First-principles data

r2SCAN+rVV10 run on silicon yttrium oxynitride glass (Y/(Si+Y) = 0.09, N/(N+O) = 0.17) (remark: a learned potential made the glass; this method failed its lab check; its conductivities tend to be low) finished: κ_AF(300 K) = 0.905 W/m·K, α(300 K) = 0.507 mm²/s
r2SCAN+rVV10 run on amorphous Hf77Al15Zr8 oxynitride with 42% N (remark: a learned potential made the glass; this method failed its lab check; its conductivities tend to be low) finished: κ_AF(300 K) = 0.819 W/m·K, α(300 K) = 0.330 mm²/s
r2SCAN+rVV10 run on silicon magnesium oxynitride glass (Mg/(Si+Mg) = 0.32, N/(N+O) = 0.4) (remark: a learned potential made the glass; this method failed its lab check; its conductivities tend to be low) finished: κ_AF(300 K) = 1.16 W/m·K, α(300 K) = 0.542 mm²/s
r2SCAN+rVV10 run on Al0.39Si0.31Hf0.21Zr0.09O1.805 glass (remark: a learned potential made the glass; this method failed its lab check; its conductivities tend to be low) finished: κ_AF(300 K) = 0.866 W/m·K, α(300 K) = 0.382 mm²/s